trigonal RbAcCr2O8 (rubidium actinium chromium oxide) [P-3m1, trigonal]; r2SCAN shifted to the HSE06 gap; ordinary index no at 589 nm (E ⊥ c) 1.89; RI at 589 nm (along c) 1.93
trigonal CsBiSnI6 (cesium bismuth tin iodide) [P312, trigonal]; r2SCAN+rVV10 shifted to the HSE06 gap; ordinary index no at 589 nm (E ⊥ c) 2.44; RI at 589 nm (along c) 2.40
tetragonal Sr2CuO2F2 [I4/mmm, tetragonal]; r2SCAN shifted to the HSE06 gap; ordinary index no at 589 nm (E ⊥ c) 2.12; RI at 589 nm (along c) 1.68
Ca3(BO3)2 [P-1]; r2SCAN shifted to the HSE06 gap; RI at 589 nm (51° from the c axis) 1.69; refractive index for 589 nm light polarised at an angle of 14° to the b-axis 1.74; principal refractive index at 589 nm (39° from a) 1.76
monoclinic Rb2Nd2NpS6 (rubidium neodymium neptunium sulfide) [C2/m, monoclinic]; r2SCAN+rVV10 shifted to the HSE06 gap; refractive index at 589 nm normal to the ab plane 2.04; refractive index n along [100] at λ = 589 nm 2.23; refractive index along the b axis at 589 nm 2.23
triclinic C11H10Cl2N2NiO [P-1, triclinic]; r2SCAN+rVV10 shifted to the HSE06 gap; refractive index for 589 nm light polarised at an angle of 33° to the b-axis 1.69; RI at 589 nm (40° from the c axis) 1.92; RI at 589 nm (56° from the c axis) 1.96
orthorhombic CsLuF4 (cesium lutetium fluoride) [Cmcm, orthorhombic]; r2SCAN shifted to the HSE06 gap; refractive index n along [100] at λ = 589 nm 1.44; refractive index along the b axis at 589 nm 1.45; RI at 589 nm (along c) 1.44
monoclinic CsGeH [P21/m, monoclinic]; r2SCAN+rVV10 shifted to the HSE06 gap; refractive index n along [100] at λ = 589 nm 2.43; refractive index at 589 nm normal to the ab plane 2.78; refractive index along the b axis at 589 nm 4.07
orthorhombic Sr2ZnS3 (strontium zinc sulfide) [Pnma, orthorhombic]; r2SCAN shifted to the HSE06 gap; refractive index n along [100] at λ = 589 nm 2.28; refractive index along the b axis at 589 nm 2.30; RI at 589 nm (along c) 2.28
BiScO3 [R3m]; r2SCAN shifted to the HSE06 gap; ordinary index no at 589 nm (E ⊥ c) 2.24; RI at 589 nm (along c) 2.20
hexagonal RaCeN2 (radium cerium nitride) [P63/mmc, hexagonal]; r2SCAN shifted to the HSE06 gap; ordinary index no at 589 nm (E ⊥ c) 3.83; RI at 589 nm (along c) 4.04
monoclinic C10H12N2 [Cc, monoclinic]; r2SCAN+rVV10 shifted to the HSE06 gap; principal refractive index at 589 nm (24° from a) 1.72; refractive index along the b axis at 589 nm 1.82; RI at 589 nm (19° from the c axis) 1.92
monoclinic C16H10AuN6NaS6 [P21/c, monoclinic]; r2SCAN+rVV10 shifted to the HSE06 gap; RI at 589 nm (25° from the c axis) 1.74; refractive index along the b axis at 589 nm 2.22; principal refractive index at 589 nm (10° from a) 3.74
orthorhombic C7NClF4 [Pca21, orthorhombic]; r2SCAN+rVV10 shifted to the HSE06 gap; refractive index n along [100] at λ = 589 nm 1.86; refractive index along the b axis at 589 nm 1.87; RI at 589 nm (along c) 1.72
NiHfCl6 [P-31c]; r2SCAN+U+rVV10 shifted to the HSE06 gap; ordinary index no at 589 nm (E ⊥ c) 1.95; RI at 589 nm (along c) 1.90
triclinic Gd5Co2O12 (gadolinium cobalt oxide) [P1, triclinic]; r2SCAN+U shifted to the HSE06 gap; principal refractive index at 589 nm (5° from a) 2.31; RI at 589 nm (along c) 2.71; index of refraction at 589 nm for light polarized almost perpendicular to the ac-plane 3.28
trigonal CsRb2Bi2Br9 (cesium rubidium bismuth bromide) [P-3m1, trigonal]; r2SCAN shifted to the HSE06 gap+SOC; ordinary index no at 589 nm (E ⊥ c) 2.36; RI at 589 nm (along c) 2.39
KBiPdCl6 [P312]; r2SCAN+rVV10 shifted to the HSE06 gap; ordinary index no at 589 nm (E ⊥ c) 1.98; RI at 589 nm (along c) 1.92
monoclinic Bi3ScSe6 (bismuth scandium selenide) [P21/m, monoclinic]; r2SCAN shifted to the HSE06 gap+SOC; refractive index along the b axis at 589 nm 4.21; RI at 589 nm (37° from the c axis) 4.55; principal refractive index at 589 nm (21° from a) 5.37
trigonal TlPbScCl6 (thallium lead scandium chloride) [P-31c, trigonal]; r2SCAN+rVV10 shifted to the HSE06 gap; ordinary index no at 589 nm (E ⊥ c) 1.97; RI at 589 nm (along c) 1.90
triclinic IBrCl [P1, triclinic]; r2SCAN+rVV10 shifted to the HSE06 gap; refractive index at 589 nm for light polarized almost perpendicular to the bc plane 2.04; RI at 589 nm (34° from the c axis) 2.80; refractive index for 589 nm light polarised at an angle of 46° to the b-axis 4.13
monoclinic Si2PoSe3 [Cm, monoclinic]; r2SCAN+rVV10 shifted to the HSE06 gap; principal refractive index at 589 nm (14° from a) 2.40; RI at 589 nm (46° from the c axis) 2.77; refractive index along the b axis at 589 nm 2.87
triclinic Fe3TiSb2(PO4)6 [P1, triclinic]; r2SCAN+U shifted to the HSE06 gap; refractive index for 589 nm light polarised at an angle of 25° to the b-axis 1.91; principal refractive index at 589 nm (52° from a) 1.92; RI at 589 nm (15° from the c axis) 1.94
triclinic RbTiSn2Cl8 (rubidium titanium tin chloride) [P-1, triclinic]; r2SCAN+U+rVV10 shifted to the HSE06 gap; refractive index for 589 nm light polarised at an angle of 41° to the b-axis 1.95; RI at 589 nm (32° from the c axis) 2.02; principal refractive index at 589 nm (44° from a) 2.07